Computed values

monoclinic InPtSr (space group P2<sub>1</sub>/m); r2SCAN; plasma frequency 2.96 eV; Fermi-surface rms average of v<sub>F</sub> 3.86 ×10⁵ m/s; ρ<sub>0λ</sub> product 23.6 ×10⁻¹⁶ Ω m²; ω<sub>p</sub>,min 2.42 eV; maximum plasma frequency 3.76 eV; ρλ product along the best axis 14.6 ×10⁻¹⁶ Ω m²
hexagonal Pd<sub>2</sub>PtRh (space group P6<sub>3</sub>/mmc); r2SCAN; plasma frequency 6.08 eV; Fermi-surface rms average of v<sub>F</sub> 4.10 ×10⁵ m/s; ρ<sub>0λ</sub> product 6.86 ×10⁻¹⁶ Ω m²; ω<sub>p</sub>,min 3.77 eV; maximum plasma frequency 6.96 eV; ρλ product along the best axis 5.27 ×10⁻¹⁶ Ω m²
tetragonal Pd<sub>9</sub>SnY<sub>2</sub> (space group P4/mmm); r2SCAN; plasma frequency 3.53 eV; Fermi-surface rms average of v<sub>F</sub> 4.96 ×10⁵ m/s; ρ<sub>0λ</sub> product 21.0 ×10⁻¹⁶ Ω m²; ω<sub>p</sub>,min 3.09 eV; maximum plasma frequency 3.74 eV; ρλ product along the best axis 19.3 ×10⁻¹⁶ Ω m²
trigonal Al<sub>2</sub>NbZr<sub>3</sub> (space group P-3m1); r2SCAN; plasma frequency 2.96 eV; Fermi-surface rms average of v<sub>F</sub> 3.02 ×10⁵ m/s; ρ<sub>0λ</sub> product 18.0 ×10⁻¹⁶ Ω m²; ω<sub>p</sub>,min 2.60 eV; maximum plasma frequency 3.57 eV; ρλ product along the best axis 12.7 ×10⁻¹⁶ Ω m²
Ca6Pd2Ag (space group Immm); r2SCAN; plasma frequency 2.84 eV; Fermi-surface rms average of v<sub>F</sub> 3.96 ×10⁵ m/s; ρ<sub>0λ</sub> product 25.6 ×10⁻¹⁶ Ω m²; ω<sub>p</sub>,min 2.82 eV; maximum plasma frequency 2.89 eV; ρλ product along the best axis 25.5 ×10⁻¹⁶ Ω m²
orthorhombic CdRb<sub>3</sub>Sn<sub>4</sub> (space group Pmmn); r2SCAN; plasma frequency 2.42 eV; Fermi-surface rms average of v<sub>F</sub> 5.58 ×10⁵ m/s; ρ<sub>0λ</sub> product 57.3 ×10⁻¹⁶ Ω m²; ω<sub>p</sub>,min 0.73 eV; maximum plasma frequency 3.66 eV; ρλ product along the best axis 33.7 ×10⁻¹⁶ Ω m²
tetragonal InNiPd<sub>6</sub> (space group P4/mmm); r2SCAN; plasma frequency 4.72 eV; Fermi-surface rms average of v<sub>F</sub> 3.57 ×10⁵ m/s; ρ<sub>0λ</sub> product 10.2 ×10⁻¹⁶ Ω m²; ω<sub>p</sub>,min 4.46 eV; maximum plasma frequency 4.84 eV; ρλ product along the best axis 9.62 ×10⁻¹⁶ Ω m²
orthorhombic Mn<sub>6</sub>NbV<sub>5</sub> (space group Cmmm); r2SCAN; plasma frequency 4.39 eV; Fermi-surface rms average of v<sub>F</sub> 4.05 ×10⁵ m/s; ρ<sub>0λ</sub> product 11.3 ×10⁻¹⁶ Ω m²; ω<sub>p</sub>,min 4.31 eV; maximum plasma frequency 4.47 eV; ρλ product along the best axis 10.9 ×10⁻¹⁶ Ω m²
rhombohedral IMo<sub>3</sub>S<sub>3</sub> (space group R-3); r2SCAN; plasma frequency 1.22 eV; Fermi-surface rms average of v<sub>F</sub> 1.45 ×10⁵ m/s; ρ<sub>0λ</sub> product 51.6 ×10⁻¹⁶ Ω m²; ω<sub>p</sub>,min 1.01 eV; maximum plasma frequency 1.31 eV; ρλ product along the best axis 46.1 ×10⁻¹⁶ Ω m²
cubic Co<sub>2</sub>ZnZr (space group Fm-3m); r2SCAN; plasma frequency 3.28 eV; Fermi-surface rms average of v<sub>F</sub> 3.77 ×10⁵ m/s; ρ<sub>0λ</sub> product 18.6 ×10⁻¹⁶ Ω m²
YAu4Sb (space group F-43m); r2SCAN; plasma frequency 1.25 eV; Fermi-surface rms average of v<sub>F</sub> 3.07 ×10⁵ m/s; ρ<sub>0λ</sub> product 99.5 ×10⁻¹⁶ Ω m²
Zr8Rh (space group I4/mmm); r2SCAN; plasma frequency 4.15 eV; Fermi-surface rms average of v<sub>F</sub> 3.22 ×10⁵ m/s; ρ<sub>0λ</sub> product 9.84 ×10⁻¹⁶ Ω m²; ω<sub>p</sub>,min 3.09 eV; maximum plasma frequency 5.70 eV; ρλ product along the best axis 5.41 ×10⁻¹⁶ Ω m²
trigonal BaMgPt<sub>2</sub>Si<sub>2</sub> (space group P-3m1); r2SCAN; plasma frequency 5.30 eV; Fermi-surface rms average of v<sub>F</sub> 7.28 ×10⁵ m/s; ρ<sub>0λ</sub> product 14.0 ×10⁻¹⁶ Ω m²; ω<sub>p</sub>,min 1.08 eV; maximum plasma frequency 6.44 eV; ρλ product along the best axis 9.56 ×10⁻¹⁶ Ω m²
tetragonal Ge<sub>2</sub>Ir<sub>2</sub>Sm (space group P4/nmm); r2SCAN; plasma frequency 4.00 eV; Fermi-surface rms average of v<sub>F</sub> 4.87 ×10⁵ m/s; ρ<sub>0λ</sub> product 16.2 ×10⁻¹⁶ Ω m²; ω<sub>p</sub>,min 2.14 eV; maximum plasma frequency 4.66 eV; ρλ product along the best axis 12.2 ×10⁻¹⁶ Ω m²
trigonal Al<sub>3</sub>Fe<sub>8</sub>Sc (space group P3m1); r2SCAN; plasma frequency 1.76 eV; Fermi-surface rms average of v<sub>F</sub> 1.41 ×10⁵ m/s; ρ<sub>0λ</sub> product 26.1 ×10⁻¹⁶ Ω m²; ω<sub>p</sub>,min 1.44 eV; maximum plasma frequency 1.90 eV; ρλ product along the best axis 22.8 ×10⁻¹⁶ Ω m²
orthorhombic Nb<sub>12</sub>Sb<sub>3</sub>Sn (space group Pmmm); r2SCAN; plasma frequency 2.37 eV; Fermi-surface rms average of v<sub>F</sub> 2.28 ×10⁵ m/s; ρ<sub>0λ</sub> product 23.9 ×10⁻¹⁶ Ω m²; ω<sub>p</sub>,min 2.20 eV; maximum plasma frequency 2.50 eV; ρλ product along the best axis 22.6 ×10⁻¹⁶ Ω m²